Calculated properties

As measured, AlCTi2 (P63/mmc) has a Sommerfeld coefficient of 4.6 mJ/(mol K²) (MAX phase, low-temperature heat capacity). PBEsol+DMFT predicts that AlCTi2 MAX phase (P63/mmc) has an electronic heat capacity coefficient γ of 3.212 mJ/(mol K²).
DFT-r2SCAN gives Pt12Sn3Ta (P4/mmm) an energy above hull of 9 meV/atom, a cohesive energy of 5.85 eV/atom, a states at Fermi level of 0.20 per eV per atom, an unenhanced Sommerfeld coefficient of 7.5 mJ/(mol K²), a density of 18.46 g/cm³ and a formation energy with spin-orbit coupling of -0.445 eV/atom.
DFT-r2SCAN predicts that Ca4GeIn (C2/c) has an energy above hull of 65 meV/atom, a cohesive energy of 2.97 eV/atom, a states at Fermi level of 0.22 per eV per atom, an unenhanced Sommerfeld coefficient of 3.12 mJ/(mol K²) and a density of 3.07 g/cm³.
r2SCAN, harmonic, at constant volume gives Ti5O (C2/c) a harmonic heat capacity at 298 K by r2SCAN of 129.0 J/(mol K).
DFT-r2SCAN gives Mg6ScS8 (Fm-3m) an energy above hull of 91 meV/atom, a cohesive energy of 4.15 eV/atom, a states at Fermi level of 0.43 per eV per atom, an unenhanced Sommerfeld coefficient of 15.3 mJ/(mol K²) and a density of 2.64 g/cm³.
DFT-r2SCAN gives Hf3NiRu2 (P4/mmm) an energy above hull of 59 meV/atom, a cohesive energy of 6.74 eV/atom, a states at Fermi level of 0.40 per eV per atom, an unenhanced Sommerfeld coefficient of 5.58 mJ/(mol K²), a density of 13.31 g/cm³ and a formation energy with spin-orbit coupling of -0.693 eV/atom.
In the lab, V (Im-3m) shows a Sommerfeld coefficient of 9.3 mJ/(mol K²) (low-temperature heat capacity). PBEsol+DMFT gives V (Fddd) an electronic heat capacity coefficient γ of 4.186 mJ/(mol K²).
DFT-r2SCAN predicts that MgZr (P-3m1) has an energy above hull of 58 meV/atom, a cohesive energy of 3.67 eV/atom, a states at Fermi level of 0.56 per eV per atom, an unenhanced Sommerfeld coefficient of 2.62 mJ/(mol K²) and a density of 4.12 g/cm³.
PBEsol+DMFT gives O3PbRh (P63/mmc) (lattice parameters set to BaRhO3 values) an electronic heat capacity coefficient γ of 11.435 mJ/(mol K²).
DFT-r2SCAN predicts that Ga3Hf3Rh2 (P-62m) has an energy above hull of 97 meV/atom, a cohesive energy of 5.52 eV/atom, a states at Fermi level of 0.46 per eV per atom, an unenhanced Sommerfeld coefficient of 8.64 mJ/(mol K²), a density of 11.19 g/cm³ and a formation energy with spin-orbit coupling of -0.709 eV/atom.
DFT-r2SCAN predicts that PrNi2As2 (P4/nmm) has an energy above hull of 0.0 meV/atom, a states at Fermi level of 0.35 per eV per atom, an unenhanced Sommerfeld coefficient of 4.10 mJ/(mol K²) and a density of 8.11 g/cm³.
r2SCAN+rVV10 predicts that amorphous Si68La26B6 oxynitride with 45% N (remark: a learned potential made the glass) has a vibrational entropy at 300 K of 1.86 k_B per atom and a zero-point energy of 95.6 meV/atom.
DFT-r2SCAN predicts that Al3Mo (C2/m) has a vibrational entropy (50 K) of 2.4 J/(mol K), a vibrational entropy (100 K) of 16.4 J/(mol K), a vibrational entropy (200 K) of 54.4 J/(mol K), a vibrational entropy (298 K) of 86.4 J/(mol K), a vibrational entropy (600 K) of 150.8 J/(mol K) and a vibrational entropy (1000 K) of 200.4 J/(mol K).
DFT-r2SCAN predicts that Mg2CuAu (Fm-3m) has an energy above hull of 40 meV/atom, a cohesive energy of 3.04 eV/atom, a states at Fermi level of 0.27 per eV per atom, an unenhanced Sommerfeld coefficient of 2.52 mJ/(mol K²), a density of 7.86 g/cm³ and a formation energy with spin-orbit coupling of -0.366 eV/atom.
DFT-r2SCAN gives NiRu2Y3 (P4/mmm) an energy above hull of 4 meV/atom, a cohesive energy of 5.28 eV/atom, a states at Fermi level of 0.35 per eV per atom, an unenhanced Sommerfeld coefficient of 4.92 mJ/(mol K²) and a density of 7.53 g/cm³.
DFT-PBEsol gives ordered Mg0.5Cd0.5O (R-3m) an entropy at 298.15 K of 43.16 J/(mol K).
DFT-r2SCAN gives BaCuNiZn (R3m) an energy above hull of 10 meV/atom, a cohesive energy of 3.15 eV/atom, a states at Fermi level of 0.51 per eV per atom, an unenhanced Sommerfeld coefficient of 4.76 mJ/(mol K²) and a density of 6.31 g/cm³.
DFT-r2SCAN gives Ba2O8P2Pd (C2/m) an isochoric heat capacity (50 K) of 53 J/(mol K), an isochoric heat capacity (100 K) of 114 J/(mol K), an isochoric heat capacity (200 K) of 185 J/(mol K), an isochoric heat capacity (298 K) of 226 J/(mol K), an isochoric heat capacity (600 K) of 286 J/(mol K) and an isochoric heat capacity (1000 K) of 309 J/(mol K).
PBEsol+DMFT predicts that B6HfV2 (P6/mmm) has an electronic heat capacity coefficient γ of 10.728 mJ/(mol K²).
DFT-r2SCAN predicts that Y3MgRuIr2Zn2 (Amm2) has an energy above hull of 37 meV/atom, a cohesive energy of 4.76 eV/atom, a states at Fermi level of 0.35 per eV per atom, an unenhanced Sommerfeld coefficient of 7.47 mJ/(mol K²), a density of 8.67 g/cm³ and a formation energy with spin-orbit coupling of -0.568 eV/atom.
PBEsol, harmonic predicts that NiRhSr2 (R3m) has a ratio of the lowest phonon gap's upper edge to its lower (1 if there is no gap) by PBEsol of 1.25, a zero-point energy by PBEsol of 23.0 meV per atom and a vibrational entropy at 298 K by PBEsol of 163.6 J/(mol K).
first-order quasi-harmonic phonons in HSE06 (with r2SCAN's k-mesh correction) predicts that HfMgO3 (R3c) has a Reuss bulk modulus at 300 K by HSE06 of 166.5 GPa, a mean linear thermal expansion from 300 to 1000 K by HSE06 of 9.06 10⁻⁶/K, a mean linear thermal expansion at 300 K by HSE06 of 7.5 10⁻⁶/K, a mean Grüneisen parameter at 300 K by HSE06 of 1.37, a heat capacity at constant pressure at 300 K by HSE06 of 96.0 J/(mol K) and a thermal pressure coefficient at 300 K by HSE06 of 3.78 MPa/K.
DFT-r2SCAN gives LaPt2Sb2 (P4/nmm) an energy above hull of 23 meV/atom, a cohesive energy of 5.06 eV/atom, a states at Fermi level of 0.30 per eV per atom, an unenhanced Sommerfeld coefficient of 3.60 mJ/(mol K²), a density of 11.14 g/cm³ and a formation energy with spin-orbit coupling of -0.948 eV/atom.
DFT-r2SCAN gives Ni3Sc2Si4 (Cmce) an energy above hull of 25 meV/atom, a cohesive energy of 5.29 eV/atom, a states at Fermi level of 0.46 per eV per atom, an unenhanced Sommerfeld coefficient of 9.81 mJ/(mol K²) and a density of 5.20 g/cm³.
DFT-PBEsol gives InNaO2 (R-3m) an entropy at 298.15 K of 88.12 J/(mol K).
DFT-r2SCAN gives Ag4AlGa3Sr2 (P-4m2) an energy above hull of 57 meV/atom, a cohesive energy of 3.02 eV/atom, a states at Fermi level of 0.44 per eV per atom, an unenhanced Sommerfeld coefficient of 10.4 mJ/(mol K²) and a density of 6.42 g/cm³.
r2SCAN+rVV10 gives AsSbTe3 (C2/m) a vibrational entropy (50 K) of 47.0 J/(mol K), a vibrational entropy (100 K) of 108.0 J/(mol K), a vibrational entropy (200 K) of 186.5 J/(mol K), a vibrational entropy (298 K) of 234.5 J/(mol K), a vibrational entropy (600 K) of 320.5 J/(mol K) and a vibrational entropy (1000 K) of 384.0 J/(mol K).
DFT-r2SCAN gives TaPd5Al (P4/mmm) an energy above hull of 52 meV/atom, a cohesive energy of 5.16 eV/atom, a states at Fermi level of 0.32 per eV per atom, an unenhanced Sommerfeld coefficient of 5.39 mJ/(mol K²), a density of 11.31 g/cm³ and a formation energy with spin-orbit coupling of -0.577 eV/atom.
DFT-r2SCAN gives Mn3Rh4Ge (I4/mmm) an energy above hull of 3 meV/atom, a cohesive energy of 4.96 eV/atom, a states at Fermi level of 0.52 per eV per atom, an unenhanced Sommerfeld coefficient of 9.76 mJ/(mol K²) and a density of 9.73 g/cm³.
DFT-r2SCAN predicts that CrW2 (I4/mmm) has an energy above hull of 146 meV/atom, a cohesive energy of 6.33 eV/atom, a states at Fermi level of 0.47 per eV per atom, an unenhanced Sommerfeld coefficient of 3.30 mJ/(mol K²), a density of 16.05 g/cm³ and a formation energy with spin-orbit coupling of 0.153 eV/atom.
r2SCAN+rVV10 predicts that CaSb2Sn2 (R-3m) has an energy above hull of 0.0 meV/atom, a cohesive energy of 3.41 eV/atom, a states at Fermi level of 0.06 per eV per atom, an unenhanced Sommerfeld coefficient of 0.70 mJ/(mol K²), a density of 5.69 g/cm³ and a formation energy with spin-orbit coupling of -0.462 eV/atom.
DFT-r2SCAN gives Al6VZr (P4/mmm) an energy above hull of 34 meV/atom, a cohesive energy of 4.39 eV/atom, a states at Fermi level of 0.26 per eV per atom, an unenhanced Sommerfeld coefficient of 4.80 mJ/(mol K²) and a density of 3.96 g/cm³.